DFT results

Formula & Symmetry & System & Method & Computed bandgap energy [eV] \\
\hline
MgCd2Te3 & Cc, monoclinic & uniaxial [010] strain of +0.5% & DFT-r2SCAN & 1.75 \\
InGaS2 & P21/m & +2.4% biaxial strain in the (010) plane & DFT (LDA) & 0.60 \\
NaTl2PaSe4 & P2/m, monoclinic & - & DFT-HSE06 & 1.40 \\
CaMgB6O8(OH)6·3H2O & P2/c, monoclinic & - & DFT-HSE06 & 7.35 \\
Y3Sb2Te & - & (10-10) film, about 11 Å thick ({211} on the underlying cubic axes), with Sc for the outermost Y & DFT-HSE06 & 0.00 \\
Ti7O13 & P-1 & - & DFT-HSE06 & 1.19 \\
γ-Ge3N4 & - & - & DFT-HSE06 & 3.50 \\
Tl2CS3 & C2/c, monoclinic & - & DFT-HSE06 & 2.14 \\